With DFT (r2SCAN), we obtain for the Sr-Mg-Ga-Al compound SrMgGa2Al [I-4m2, No. 119] a field gradient Vzz (Sr) of 2.50 ×10²¹ V/m², a field gradient's asymmetry (Sr) of 0.00, a quadrupole coupling size (Sr) of 18.4 MHz, a highest NQR line (Sr) of 3.07 MHz, a field gradient Vzz (Mg) of -1.07 ×10²¹ V/m² and a field gradient's asymmetry (Mg) of 0.00.

With DFT (r2SCAN), we obtain for the Hf-W-Mn compound HfWMn [Imma, No. 74] a field gradient Vzz (Hf) of -4.87 ×10²¹ V/m², a field gradient's asymmetry (Hf) of 0.98, a quadrupole coupling size (Hf) of 397 MHz, a highest NQR line (Hf) of 76.3 MHz, a field gradient Vzz (W) of 8.24 ×10²¹ V/m² and a field gradient's asymmetry (W) of 0.26.

Calculations on Rb6CdBr8 [Fm-3m] with r2SCAN+rVV10 yield a field gradient Vzz (Rb) of 3.01 ×10²¹ V/m², a field gradient's asymmetry (Rb) of 0.65, a quadrupole coupling size (Rb) of 9.73 MHz, a highest NQR line (Rb) of 5.19 MHz and a field gradient Vzz (Cd) of 0.00 ×10²¹ V/m².

With r2SCAN+rVV10, we obtain for NaTl4I5 (sodium thallium iodide) [Immm, No. 71] a field gradient Vzz (Na) of 0.41 ×10²¹ V/m², a field gradient's asymmetry (Na) of 0.47, a quadrupole coupling size (Na) of 1.04 MHz and a highest NQR line (Na) of 0.538 MHz.

Calculations on Cs2K3NiAs2 (cesium potassium nickel arsenide) [P6_3/mmc, No. 194] with r2SCAN+rVV10 yield a field gradient Vzz (Cs) of -2.71 ×10²¹ V/m², a field gradient's asymmetry (Cs) of 0.34, a quadrupole coupling size (Cs) of 0.225 MHz, a highest NQR line (Cs) of 0.048 MHz, a field gradient Vzz (Ni) of -1.82 ×10²¹ V/m² and a field gradient's asymmetry (Ni) of 0.63.

Calculations on the Y-Sc-Ga compound YSc2Ga2 [P4/mbm, No. 127] with DFT (r2SCAN) yield a field gradient Vzz (Y) of 14.9 ×10²¹ V/m², a field gradient's asymmetry (Y) of 0.00, a field gradient Vzz (Sc) of -2.51 ×10²¹ V/m², a field gradient's asymmetry (Sc) of 0.05, a quadrupole coupling size (Sc) of 13.3 MHz and a highest NQR line (Sc) of 2.86 MHz.

With DFT (r2SCAN), we obtain for the Hf-Ir-Cu-Al compound Hf3IrCu2Al3 [P-62m, No. 189] a field gradient Vzz (Hf) of -12.7 ×10²¹ V/m², a quadrupole coupling size (Hf) of 1037 MHz, a highest NQR line (Hf) of 222 MHz, a field gradient Vzz (Cu) of -3.15 ×10²¹ V/m² and a field gradient's asymmetry (Cu) of 0.00.

With DFT (r2SCAN), we obtain for FeNi [P-6m2] a field gradient Vzz (Fe) of 2.12 ×10²¹ V/m², a field gradient's asymmetry (Fe) of 0.00, a field gradient Vzz (Ni) of -3.38 ×10²¹ V/m², a field gradient's asymmetry (Ni) of 0.00, a quadrupole coupling size (Ni) of 13.3 MHz and a highest NQR line (Ni) of 6.63 MHz.

With DFT (r2SCAN), we obtain for the Cu-Zn-Ga-Al compound Cu5ZnGaAl2 [Cmc2_1, No. 36] a field gradient Vzz (Zn) of 1.80 ×10²¹ V/m², a field gradient's asymmetry (Zn) of 0.65, a quadrupole coupling size (Zn) of 5.32 MHz, a highest NQR line (Zn) of 1.49 MHz, a field gradient Vzz (Ga) of -7.86 ×10²¹ V/m² and a field gradient's asymmetry (Ga) of 0.08.

With DFT (r2SCAN), we obtain for Ca2Yb(BO3)2 [C2/m, No. 12] a field gradient Vzz (Ca) of -0.58 ×10²¹ V/m², a field gradient's asymmetry (Ca) of 0.97, a quadrupole coupling size (Ca) of 0.567 MHz, a highest NQR line (Ca) of 0.109 MHz, a field gradient Vzz (B) of 2.61 ×10²¹ V/m² and a field gradient's asymmetry (B) of 0.14.

With DFT (r2SCAN), we obtain for Rb2NaZn2F7 [I4/mmm] a field gradient Vzz (Rb) of -0.025 ×10²¹ V/m², a field gradient's asymmetry (Rb) of 0.00, a quadrupole coupling size (Rb) of 0.082 MHz, a highest NQR line (Rb) of 0.041 MHz, a field gradient Vzz (Na) of 0.068 ×10²¹ V/m² and a field gradient's asymmetry (Na) of 0.00.

Calculations on C8H14N2O7S2 [P2/c, No. 13] with r2SCAN+rVV10 yield a field gradient Vzz (N) of -10.1 ×10²¹ V/m², a field gradient's asymmetry (N) of 0.70, a quadrupole coupling size (N) of 5.01 MHz, a highest NQR line (N) of 4.64 MHz, a field gradient Vzz (S) of -23.1 ×10²¹ V/m² and a field gradient's asymmetry (S) of 0.78.

With DFT (r2SCAN), we obtain for the Ba-Sr-Zn compound Ba2SrZn3 [P4/mmm, No. 123] a field gradient Vzz (Ba) of -1.70 ×10²¹ V/m², a field gradient's asymmetry (Ba) of 0.00, a quadrupole coupling size (Ba) of 9.72 MHz, a highest NQR line (Ba) of 4.86 MHz, a field gradient Vzz (Sr) of 1.93 ×10²¹ V/m² and a field gradient's asymmetry (Sr) of 0.00.

Calculations on Tl4Sc3NpTe8 [R-3m] with r2SCAN+rVV10 yield a field gradient Vzz (Sc) of -0.53 ×10²¹ V/m², a field gradient's asymmetry (Sc) of 0.09, a quadrupole coupling size (Sc) of 2.80 MHz and a highest NQR line (Sc) of 0.599 MHz.

Calculations on olivine-type Mg2SnSe4 with r2SCAN+rVV10 yield a field gradient Vzz (Sn) of -2.49 ×10²¹ V/m² and a field gradient's asymmetry (Sn) of 0.61.

With DFT (r2SCAN), we obtain for the Ni-Rh-Pt compound Ni6Rh2Pt [C2/m, No. 12] a field gradient Vzz (Rh) of 2.00 ×10²¹ V/m² and a field gradient's asymmetry (Rh) of 0.05.